defect chalcopyrite ZnGa2Se4 (space group I-4); OFR2; volume of the unit cell (Z = 2) 330.0 Å³; volume per atom 23.57 Å³